DFT results

Formula	Symmetry	Theory	Computed band gap Eg [eV]
NiCuF₂	R-3m, rhombohedral	HSE06	0.0